DFT results

r²SCAN+rVV10 run on tetragonal RbNdTe4 in P4/nbm, No. 125 (remark: without LO-TO splitting) finished: highest optical phonon frequency at Γ = 180 cm^-1
r²SCAN run on orthorhombic Ca2AgSbS4 in Fmm2, No. 42 finished: Kurtz–Perry effective second-harmonic generation coefficient d_KP = 17.5 pm/V, maximum SHG coefficient d for parallel pump and harmonic polarizations = 23.9 pm/V, Miller's delta = 0.050 pm/V
r²SCAN+rVV10 run on CsSrZnCl5 in C2/c finished: energy above the convex hull = 69 meV/atom, cohesive energy = 3.57 eV per atom, density ρ = 2.92 g/cc
r²SCAN run on orthorhombic Sc3ZnO in Cmcm, No. 63 finished: energy of the highest-frequency phonon mode = 49 meV